DFT results

AM05 run on Nb2C (diniobium carbide) in No. 164 finished: near-Fermi-level density of states (DOS, window half-width ≈ 0.2 eV) = 0.497 states/eV per atom, mean magnitude of the group velocity on the Fermi surface = 2.921 10⁵ m/s